## Na2LiInP2 (Ibam)
r2SCAN+rVV10 with independent particles and r2SCAN+rVV10's gap results
high-frequency dielectric constant ε_∞ in the independent-particle approximation: 7.90
polarization-dependent absorption edge shift: 0.31 eV

## Na4P2Se6 (Cmce)
r2SCAN+rVV10 with independent particles and HSE06's gap results
high-frequency dielectric constant ε_∞ in the independent-particle approximation: 5.19
Abbe no.: 10.6
polarization-dependent absorption edge shift: 0.22 eV
photovoltaic efficiency limit for an absorber thickness of 500 nm: 3.4 %
abs. coeff. (589 nm): 0.00 per μm

## GeAsSe (Cmc21)
an independent-particle absorption spectrum (r2SCAN+D4, shifted to HSE06's gap) results
high-frequency dielectric constant ε_∞ in the independent-particle approximation: 8.30
independent-particle birefringence Δn in the long-wavelength limit: 0.239
independent-particle refractive index in the long-wavelength limit: 2.88
calculated blueshift of the optical absorption onset from the electronic band gap: 0.31 eV

## Rb2Se2 (P-62m)
an independent-particle absorption spectrum (r2SCAN+rVV10, shifted to HSE06's gap) results
high-frequency dielectric constant ε_∞ in the independent-particle approximation: 3.53
independent-particle birefringence Δn in the long-wavelength limit: 0.323
independent-particle refractive index in the long-wavelength limit: 1.88
calculated blueshift of the optical absorption onset from the electronic band gap: 2.04 eV

## Ba2NCl (R-3m)
an independent-particle absorption spectrum (r2SCAN+rVV10, shifted to HSE06's gap) results
high-frequency dielectric constant ε_∞ in the independent-particle approximation: 4.69
independent-particle birefringence Δn in the long-wavelength limit: 0.023
independent-particle refractive index in the long-wavelength limit: 2.17
polarization-dependent absorption edge shift: 0.33 eV
calculated blueshift of the optical absorption onset from the electronic band gap: 0.43 eV

## Lu2MgTiO6 (P21/c), gap: HSE06, wavelength: 589, thickness: 500
r2SCAN with independent particles and HSE06's gap results
high-frequency dielectric constant ε_∞ in the independent-particle approximation: 4.30

## SrCd2O3 (R3m)
r2SCAN with independent particles and r2SCAN's gap results
high-frequency dielectric constant ε_∞ in the independent-particle approximation: 5.00
polarization-dependent absorption edge shift: 0.23 eV

## CsLuCdTe3 (Cmcm)
r2SCAN+rVV10 with independent particles and r2SCAN+rVV10's gap results
high-frequency dielectric constant ε_∞ in the independent-particle approximation: 6.85
polarization-dependent absorption edge shift: 0.62 eV

## niobium(IV) oxychloride (Pmn21)
r2SCAN+rVV10 with independent particles and HSE06's gap results
high-frequency dielectric constant ε_∞ in the independent-particle approximation: 5.17
photovoltaic efficiency limit for an absorber thickness of 500 nm: 13.2 %
abs. coeff. (589 nm): 1.30 per μm

## SrAl2Se4 (Cccm)
r2SCAN with independent particles and G0W0's gap results
high-frequency dielectric constant ε_∞ in the independent-particle approximation: 4.72
Abbe no.: 23.4
polarization-dependent absorption edge shift: 0.10 eV
abs. coeff. (230 nm): 9.62 per μm

## AgCaTeF (P4/nmm)
r2SCAN+rVV10 with independent particles and HSE06's gap results
high-frequency dielectric constant ε_∞ in the independent-particle approximation: 6.52
polarization-dependent absorption edge shift: 0.86 eV
photovoltaic efficiency limit for an absorber thickness of 500 nm: 15.7 %
abs. coeff. (589 nm): 0.00 per μm

## Ca(N3)2 (Ccce), gap: HSE06, wavelength: 546, thickness: 500
r2SCAN with independent particles and HSE06's gap results
high-frequency dielectric constant ε_∞ in the independent-particle approximation: 3.66

## CdInCl3 (Pnma)
r2SCAN+rVV10 with independent particles and HSE06's gap results
high-frequency dielectric constant ε_∞ in the independent-particle approximation: 4.39
Abbe no.: 13.1
polarization-dependent absorption edge shift: 0.81 eV
photovoltaic efficiency limit for an absorber thickness of 500 nm: 3.5 %
abs. coeff. (589 nm): 0.00 per μm

## BaHg(CO3)2 (P21/c), gap: HSE06, wavelength: 589, thickness: 500
r2SCAN with independent particles and HSE06's gap results
high-frequency dielectric constant ε_∞ in the independent-particle approximation: 2.83

## KIBr2 (P4/mmm)
r2SCAN+rVV10 with independent particles and HSE06's gap results
high-frequency dielectric constant ε_∞ in the independent-particle approximation: 4.49
polarization-dependent absorption edge shift: 2.18 eV
photovoltaic efficiency limit for an absorber thickness of 500 nm: 4.7 %
abs. coeff. (589 nm): 0.08 per μm

## SiCN (Pbcn)
r2SCAN+rVV10 with independent particles and HSE06's gap results
high-frequency dielectric constant ε_∞ in the independent-particle approximation: 5.39
polarization-dependent absorption edge shift: 0.15 eV
photovoltaic efficiency limit for an absorber thickness of 500 nm: 25.0 %
abs. coeff. (589 nm): 37.50 per μm

## Lu3H2O3F (P42mc), gap: HSE06, wavelength: 589, thickness: 500
r2SCAN+rVV10 with independent particles and HSE06's gap results
high-frequency dielectric constant ε_∞ in the independent-particle approximation: 3.98

## KCuZrSe3 (Cmcm)
r2SCAN+rVV10 with independent particles and HSE06's gap results
high-frequency dielectric constant ε_∞ in the independent-particle approximation: 8.60
polarization-dependent absorption edge shift: 0.79 eV
photovoltaic efficiency limit for an absorber thickness of 500 nm: 29.0 %
abs. coeff. (589 nm): 8.58 per μm

## Li2TiBr6 (P-31m), gap: HSE06, wavelength: 589, thickness: 500
r2SCAN+rVV10 with independent particles and HSE06's gap results
high-frequency dielectric constant ε_∞ in the independent-particle approximation: 4.68

## SrTi(PO4)2 (C2/c)
r2SCAN with independent particles and HSE06's gap results
high-frequency dielectric constant ε_∞ in the independent-particle approximation: 3.18
Abbe no.: 28.2
polarization-dependent absorption edge shift: 0.26 eV
abs. coeff. (589 nm): 0.00 per μm

## zinc thioindate (P3m1)
r2SCAN with independent particles and r2SCAN's gap results
high-frequency dielectric constant ε_∞ in the independent-particle approximation: 7.20
polarization-dependent absorption edge shift: 0.73 eV
observed: ZnIn2S4 (phase not stated): electronic permittivity = 6 (in the basal plane, 300 K, uniaxial (non-spinel) modification, infrared)

## LaCuCdP2 (P3m1), gap: HSE06, wavelength: 589, thickness: 500
r2SCAN with independent particles and HSE06's gap results
high-frequency dielectric constant ε_∞ in the independent-particle approximation: 12.59

## AgScS2 (Pnma)
r2SCAN with independent particles and HSE06's gap results
high-frequency dielectric constant ε_∞ in the independent-particle approximation: 7.24
polarization-dependent absorption edge shift: 0.38 eV
photovoltaic efficiency limit for an absorber thickness of 500 nm: 8.1 %
abs. coeff. (589 nm): 0.00 per μm

## CsZnPSe4 (I222)
r2SCAN+rVV10 with independent particles and HSE06's gap results
high-frequency dielectric constant ε_∞ in the independent-particle approximation: 4.52
Abbe no.: 14.1
polarization-dependent absorption edge shift: 0.15 eV
photovoltaic efficiency limit for an absorber thickness of 500 nm: 3.1 %
abs. coeff. (589 nm): 0.00 per μm

## MgSn2WO6 (R3)
r2SCAN with independent particles and HSE06's gap results
high-frequency dielectric constant ε_∞ in the independent-particle approximation: 4.83
polarization-dependent absorption edge shift: 0.23 eV
photovoltaic efficiency limit for an absorber thickness of 500 nm: 5.3 %
abs. coeff. (589 nm): 0.00 per μm

## Sn2(BO3)Br (P321), gap: HSE06, wavelength: 589, thickness: 500
r2SCAN+rVV10 with independent particles and HSE06's gap results
high-frequency dielectric constant ε_∞ in the independent-particle approximation: 4.67

## RbZnAs (P63/mmc)
r2SCAN+rVV10 with independent particles and r2SCAN+rVV10's gap results
high-frequency dielectric constant ε_∞ in the independent-particle approximation: 8.65
polarization-dependent absorption edge shift: 1.64 eV

## silicon(II) bromide (Pnma), gap: HSE06, wavelength: 282, thickness: 500
r2SCAN with independent particles and HSE06's gap results
high-frequency dielectric constant ε_∞ in the independent-particle approximation: 3.85

## Hg3GeF6 (C2/m)
an independent-particle absorption spectrum (r2SCAN, shifted to HSE06's gap) results
high-frequency dielectric constant ε_∞ in the independent-particle approximation: 3.97
calculated blueshift of the optical absorption onset from the electronic band gap: 0.31 eV

## Cs2CuVS4 (Fddd)
an independent-particle absorption spectrum (r2SCAN+rVV10, shifted to HSE06's gap) results
high-frequency dielectric constant ε_∞ in the independent-particle approximation: 4.90
independent-particle birefringence Δn in the long-wavelength limit: 0.258
independent-particle refractive index in the long-wavelength limit: 2.21
polarization-dependent absorption edge shift: 0.13 eV
calculated blueshift of the optical absorption onset from the electronic band gap: 0.37 eV

## Mg2WMo2O8 (Cmc21)
r2SCAN with independent particles and HSE06's gap results
high-frequency dielectric constant ε_∞ in the independent-particle approximation: 6.06
Abbe no.: 7.7
polarization-dependent absorption edge shift: 0.34 eV
photovoltaic efficiency limit for an absorber thickness of 500 nm: 7.0 %
abs. coeff. (589 nm): 0.00 per μm

## Ti2N2BrCl (Pmmn), gap: HSE06, wavelength: 589, thickness: 500
r2SCAN+D3 with independent particles and HSE06's gap results
high-frequency dielectric constant ε_∞ in the independent-particle approximation: 7.02